DFT results

r2SCAN predicts that Rb2KPuF6 (C2/m) has a unit-cell volume of 418.2 Å³ and a number of atoms in the cell of 20.
r2SCAN predicts that HgBr₃ (C2) (remark: doubtful: it relaxed to a cell whose proportions differ from the given one's by over 8%) has a unit-cell volume of 559.9 Å³ and a number of atoms in the cell of 16.
MACE-MPA-0 (machine-learned potential) gives Sc3AlN4 (Pm-3m) a unit-cell volume (8 atoms) of 87.03 Å³.
SevenNet-l3i5 (machine-learned potential) predicts that W₂Si (I4/mcm) has a unit-cell volume (Z = 4) of 176.4 Å³.
PET-OMAD-S (machine-learned potential) gives W₃Ta (R3̄m) a unit-cell volume (hexagonal axes) of 596.7 Å³, a number of formula units Z of 9 and a volume per atom of 16.57 Å³.
r2SCAN gives Fe4Co (P-3m1) a unit-cell volume of 98.77 Å³, a number of formula units Z of 2 and a volume per atom of 9.877 Å³.
optB88-vdW gives W₂NbTaSe₈ (Pmm2) a unit-cell volume of 267.4 Å³ and a number of atoms in the cell of 12.
HSE06+D3 gives AlAgSeS (I2₁2₁2₁) a unit-cell volume of 352.0 Å³ and a number of atoms in the cell of 16.
PBEsol predicts that La4SnPTe2 (P2/m) has a unit-cell volume (8 atoms) of 252.9 Å³ and a volume per atom of 31.61 Å³.
r2SCAN gives BiPd₉Ca₂ (P4/mmm) a unit-cell volume (12 atoms) of 205.6 Å³.
PBEsol gives Zn₂HgCdS₄ (R3m) a unit-cell volume (hexagonal axes) of 527.7 Å³ and a number of formula units Z of 3.
PET-MAD-S 1.6 (machine-learned potential) predicts that AlGa₄P₅ (R3m) has a unit-cell volume (hexagonal axes) of 608.6 Å³ and a number of formula units Z of 3.